Computed values

[SG4] tetragonal Zr₂N in No. 136: cell volume V = 94.38 Å³, number of atoms in the cell = 6
[rev-vdW-DF2] hexagonal TiMo₂Se₂Te₄ in No. 187: unit cell volume = 224.0 Å³, number of formula units Z = 1
[r2SCAN meta-GGA] tetragonal Hf₃Ni₄Bi₄ in No. 121: unit cell volume = 462.7 Å³, number of formula units Z = 2
[HSE06 hybrid DFT] trigonal RuAgF₆ in No. 163: cell volume (Z = 2) = 280.4 Å³